With r2SCAN+rVV10 with HSE06 band edges, we obtain for a vertical CF/WSi2N4 heterostructure of monolayers (remark: this method failed a lab check: barrier for holes) a hole barrier from the lower sheet into the upper of 3.38 eV.
Calculations on a vertical antimonene/In2Se3-oct heterostructure of monolayers with r2SCAN+rVV10 with HSE06 band edges (remark: unreliable, as it has next to no gap; this method failed a lab check: barrier for holes) yield a hole barrier from the lower sheet into the upper of -1.43 eV.
With r2SCAN+rVV10 with HSE06 band edges, we obtain for a vertical PtSTe/GaSe heterostructure of monolayers (remark: this method failed a lab check: barrier for holes) a hole barrier from the lower sheet into the upper of -1.368 eV.
Calculations on a vertical MoS2/ZrNCl heterostructure of monolayers with r2SCAN+rVV10 with HSE06 band edges (remark: this method failed a lab check: barrier for holes) yield a hole barrier from the lower sheet into the upper of -1.16 eV.
With r2SCAN+rVV10 with HSE06 band edges, we obtain for a vertical ZrSeS/W0.75Mo0.25S2 heterostructure of monolayers (remark: this method failed a lab check: barrier for holes) a hole barrier from the lower sheet into the upper of 0.249 eV.
With r2SCAN+rVV10 with HSE06 band edges, we obtain for a vertical WTeS/PtSeS heterostructure of monolayers (remark: this method failed a lab check: barrier for holes) a hole barrier from the lower sheet into the upper of -0.675 eV.
Calculations on a vertical MgBr2/PtSeS heterostructure of monolayers with r2SCAN+rVV10 with HSE06 band edges (remark: this method failed a lab check: barrier for holes) yield a hole barrier from the lower sheet into the upper of 1.33 eV.
Calculations on PtS2 on SnS with r2SCAN+rVV10 with HSE06 band edges (remark: this method failed a lab check: barrier for holes) yield a hole barrier from the lower sheet into the upper of 1.42 eV.
Calculations on HfSeS on MoSi2N4 with r2SCAN+rVV10 with HSE06 band edges (remark: this method failed a lab check: barrier for holes) yield a hole barrier from the lower sheet into the upper of 0.191 eV.
Calculations on a vertical GeI2/MgAl2S4 heterostructure of monolayers with r2SCAN+rVV10 with HSE06 band edges (remark: this method failed a lab check: barrier for holes) yield a hole barrier from the lower sheet into the upper of 0.304 eV.
With r2SCAN+rVV10 with HSE06 band edges, we obtain for PbBi2Te4 on In2Se3-oct (remark: this method failed a lab check: barrier for holes) a hole barrier from the lower sheet into the upper of -1.181 eV.
Calculations on HgI2 on GaSe with r2SCAN+rVV10 with HSE06 band edges (remark: this method failed a lab check: barrier for holes) yield a hole barrier from the lower sheet into the upper of 0.095 eV.